Q: What does r²SCAN give for As2Ni2SrZr (P6_3/mmc, hexagonal)?
A: The resistivity times mean free path along worst axis is 221 ×10⁻¹⁶ Ω m².